Simulation summary

At the r2SCAN meta-GGA level, a random alloy of LaCu0.5Al0.5O3 (space group R-3c) shows an average sphere-integrated spin moment magnitude per Cu atom of 0.86 μ_B and an average sphere-integrated spin moment magnitude per O atom of 0.06 μ_B.

At the r2SCAN meta-GGA level, a random alloy of V0.5Zr0.5N (space group Fm-3m) shows an average sphere-integrated spin moment magnitude per V atom of 1.53 μ_B.

According to r2SCAN meta-GGA, a random alloy of Co2Fe0.75Zr0.25Al (space group Fm-3m) has an average sphere-integrated spin moment magnitude per Co atom of 1.18 μ_B, an average sphere-integrated spin moment magnitude per Fe atom of 2.96 μ_B, an average sphere-integrated spin moment magnitude per Zr atom of 0.23 μ_B and an average sphere-integrated spin moment magnitude per Al atom of 0.07 μ_B.

According to r2SCAN meta-GGA, a random alloy of Mg0.625Cu0.375WO4 (space group P2/c) has an average sphere-integrated spin moment magnitude per Cu atom of 0.70 μ_B.